crystal, space group, theory, result
Cr₂IrSe₅, P2₁/m, r2SCAN+rVV10, volume 19.8 Å³/atom
InNb₂O₆, C2/m, r²SCAN, "transport spin polarization (negative if minority spins dominate) 0.00 %; lowest intraband plasma frequency over all polarization directions 1.04 eV; largest principal plasma frequency 2.00 eV; ρλ 41.7 10⁻¹⁶ Ω m²; product of bulk resistivity and mean free path along the most favourable axis 24.0 10⁻¹⁶ Ω m²; resistivity × electron MFP, worst axis 90.7 10⁻¹⁶ Ω m²"
Ca₃CmTi₄O₁₂, Pm, r2SCAN+U, ω_p 1.70 eV; root mean square (RMS) electron velocity on the Fermi surface 2.92 ×10⁵ m/s; ρλ 50.2 ×10⁻¹⁶ Ω m²; plasma frequency along the direction where it is lowest 1.50 eV; maximum plasma frequency 1.91 eV; ρλ along the most favorable axis 42.4 ×10⁻¹⁶ Ω m²
Ta₄Bi₂P₃, P6₃/mmc, r2SCAN+D4, E_exfol 23.7 meV/Å²; E_exf (no vdW term) 6 meV/Å²